Simulation summary

Q: What does HSE06+D3 give for trigonal CaI<sub>2</sub> [P-3m1]?
A: The total spin moment is 0.00 μB per formula unit.

Q: What does DFT-PBE give for tetragonal Mg<sub>8</sub>LaPr<sub>3</sub> [P-4m2] (remark: another spin order may be lower)?
A: The total spin moment is 7.62 μB per formula unit.

Q: What does r2SCAN+rVV10 give for monoclinic K<sub>3</sub>Ce<sub>2</sub>HfS<sub>6</sub> [C2/m]?
A: The total spin moment is 0.00 μB per formula unit.

Task: estimate the DFT-r2SCAN result for tetragonal CaYSe<sub>2</sub> [P4/mmm].
Answer: total spin moment 0.00 μB per formula unit

Q: What does DFT-r2SCAN give for monoclinic HfZr<sub>2</sub>VN<sub>4</sub> [P2/m] (remark: another spin order may be lower)?
A: The total spin moment is 1.77 μB per formula unit.

Task: estimate the DFT-r2SCAN result for CeMn26Co27 [Pm-3m].
Answer: total spin moment 111.00 μB per formula unit

Q: What does DFT-r2SCAN give for V4Mn3Ni [Pmmm]?
A: The total spin moment is 1.23 μB per formula unit.

Q: What does DFT-PBE give for orthorhombic MgMoTeO<sub>6</sub> [P2<sub>1</sub>2<sub>1</sub>2]?
A: The total spin moment is 0.00 μB per formula unit.

Task: estimate the DFT-r2SCAN result for tetragonal Pr<sub>2</sub>MgO<sub>4</sub> [I4/mmm] (remark: 4f moments left out).
Answer: total spin moment 0.00 μB per formula unit

Task: estimate the r2SCAN+rVV10 result for cubic EuPo [Fm-3m].
Answer: total spin moment 7.0 μB per formula unit

Task: estimate the DFT-r2SCAN result for MgNiAl5 [Cmcm].
Answer: total spin moment 0.00 μB per formula unit

Q: What does DFT-r2SCAN give for Sr3Sc2Si3O12 [Ia-3d]?
A: The total spin moment is 0.00 μB per formula unit.

Task: estimate the DFT-PBEsol result for rhombohedral ErTlSe<sub>2</sub> [R-3m] (remark: other calculations of this phase find no net moment).
Answer: total spin moment 2.80 μB per formula unit

Q: What does r2SCAN+rVV10 give for RuO3 [P21]?
A: The total spin moment is 0.00 μB per formula unit.

Task: estimate the DFT-HSE06 result for orthorhombic BeBrCl [Ima2].
Answer: total spin moment 0.00 μB per formula unit

Q: What does DFT-r2SCAN give for tetragonal CsAs<sub>4</sub>F<sub>13</sub> [I-4]?
A: The total spin moment is 0.00 μB per formula unit.